rhombohedral potassium thallium lead bromide KTlPb2Br6 [R3] by r2SCAN -> electron band mass 0.83 m_e
orthorhombic Al2STe2 [Imm2] by HSE06 -> electron band mass 0.36 m_e
BaBi2Al2O7 [R32] by AM05 -> electron band mass 0.89 m_e
monoclinic Cd4S3Se [Pm] by r2SCAN -> electron band mass 0.14 m_e
Fe10O11F9 [P1] by r2SCAN+U -> electron band mass 0.83 m_e
tetragonal calcium hafnium oxide Ca4Hf3O10 [I4/mmm] by r2SCAN -> electron band mass 0.54 m_e
carbon dioxide-I, uniaxially strained by +3% along [110], zero transverse strain by LDA -> electron band mass 1.58 m_e
rhombohedral Tl2Ca(CO3)2 [R-3m] by r2SCAN+rVV10 -> electron band mass 1.30 m_e
monoclinic magnesium phosphide Mg5P8 [C2/m] by r2SCAN -> electron band mass 0.30 m_e
monoclinic sodium silver mercury chloride Na2Ag2HgCl6 [C2/m] by r2SCAN+rVV10 -> electron band mass 0.54 m_e
AgGa2S3Br [Cm] by AM05 -> electron band mass 0.23 m_e
rhombohedral lithium samarium terbium telluride Li4Sm3TbTe8 [R-3m] by r2SCAN+rVV10 -> electron band mass 0.42 m_e
monoclinic lead zinc selenide PbZnSe2 [C2/m] by r2SCAN (remark: doubtful) -> electron band mass 0.14 m_e
tetragonal lithium iron nitride Li6FeN4 [P4_2/nmc] by r2SCAN -> electron band mass 1.40 m_e
Ca2TeF2 [P-3m1], -1% biaxial strain in the (11-20) plane by AM05 -> electron band mass 0.55 m_e
trigonal cesium holmium magnesium chloride CsHoMgCl6 [P312] by r2SCAN+rVV10 -> electron band mass 2.90 m_e
trigonal CsGeO6I [P312] by HSE06 -> electron band mass 0.56 m_e
triclinic C16H10ZnN4O2 [P-1] by rVV10 (remark: doubtful) -> electron band mass 5.00 m_e
hexagonal Lu2TeSeH2 [P-6m2], superlattice, 1/1 stacking by WC -> electron band mass 0.23 m_e
orthorhombic OsAsSb [Pmn2_1] by r2SCAN -> electron band mass 0.72 m_e
Ba2LaCu5S6 [C2/m] by r2SCAN -> electron band mass 0.80 m_e
HfTa2O7 [Pa-3] by r2SCAN -> electron band mass 0.76 m_e
RbNaSn2Cl6 [R3] by PBEsol -> electron band mass 1.29 m_e
graftonite ferrous phosphate by r2SCAN+U -> electron band mass 0.67 m_e